Calculated properties

1. Sn2C3Si3 (P3m1): SevenNet-l3i5 (machine-learned potential) (remark: doubtful: it relaxed to a cell whose proportions differ from the given one's by over 8%) conventional cell volume 119.2 Å³, number of atoms in the cell 8
2. Ca5Ga4Ge (P4/mmm): HISS+SOC volume of the conventional unit cell (10 atoms) 246.7 Å³, volume per atom 24.67 Å³
3. AgCoAlO3 (Imm2): GGA-PBE (remark: not the ground state) volume of the conventional unit cell 136.4 Å³, number of atoms in the cell 12
4. delafossite silver indium oxide (R-3m): PET-OMat-S (machine-learned potential) volume of the unit cell (hexagonal axes) 184.6 Å³, number of formula units Z 3
5. CoF2 (P42/mnm): r2SCAN+D3 (remark: D3 may have made this false) conventional cell volume (6 atoms) 68.76 Å³
6. Cd5SSe2Te2 (R3m): PET-OMAD-S (machine-learned potential) unit-cell volume (hexagonal axes) 892.2 Å³, number of formula units Z 3
7. Eu2H3Br (P-3m1): r²SCAN unit cell volume (Z = 1) 101.0 Å³
8. Ba3Zn2P4 (C2/m): MACE-MPA-0 (machine-learned potential) unit cell volume (Z = 2) 472.2 Å³, volume per atom 26.23 Å³
9. NbSi3C2Ge2 (P3m1): GGA-PBEsol cell volume (16 atoms) 229.5 Å³, volume per atom 14.35 Å³
10. Au3NbSeTe3 (R3m): MACE-MPA-0+D3(BJ) (machine-learned potential) unit cell volume (hexagonal axes, Z = 3) 656.5 Å³
11. Sc6TaSbO2 (Fm-3m): LDA cell volume V 651.1 Å³, number of formula units Z 4, volume per atom 16.28 Å³
12. BaSe2Te (Cc): GGA-PBEsol unit-cell volume 562.3 Å³, number of formula units Z 4
13. WSi (P-6m2): GGA-PBE volume of the unit cell (Z = 1) 30.13 Å³
14. CaH (P4/nmm): rev-vdW-DF2 volume of the unit cell (4 atoms) 81.72 Å³
15. GeSi2C2Sn (P3m1): LDA volume of the unit cell (6 atoms) 90.22 Å³, volume per atom 15.04 Å³
16. Zr4Ru5Rh2As6 (I4/mmm): GGA-PBE conventional cell volume (Z = 2) 547.7 Å³